crystal & symmetry & system & functional & remark & result \\
\hline
Bi2Sn2Se5 & P-3m1 & - & r²SCAN + spin-orbit coupling & The undoped crystal's own electrons and holes change the coefficient by 10 μV/K or more up to 10¹⁹ per cm³ at 300 K, up to 10²⁰ at 600 K and up to 10²⁰ at 900 K, and the second set's often at heavier doping and lower temperature too. Those values hang on the gap, and on giving electrons and holes the same relaxation time. r2SCAN usually makes a gap too narrow. HSE06 gives these bands a gap of 0.14 eV & electrical conductivity per relaxation time σ/τ of the undoped material at 300 K 0.84 ×10¹⁸ per Ω m s; electrical conductivity per relaxation time σ/τ of the undoped material at 600 K 3.1 ×10¹⁸ per Ω m s; electrical conductivity per relaxation time σ/τ of the undoped material at 900 K 6.3 ×10¹⁸ per Ω m s \\
Na$_2$MgRhO$_4$ & P2/m, #10 & - & r²SCAN & - & width of the energy range where the principal components of Re ε differ in sign 0.40 eV; mean ε2 over 800–2500 nm (interband only, no Drude term) 1.0 \\
MoSeS & P-3m1, #164 & Nb$_\text{Mo}$, in the growth that favours it most & r²SCAN+rVV10 with HSE06 band edges & further charges may be stable & defect formation energy at mid-gap -0.24 eV \\
Li2(BF4)F & I41/amd & - & HSE06 & - & theoretical smallest direct gap 10.18 eV; theoretical band gap including spin-orbit coupling 10.09 eV \\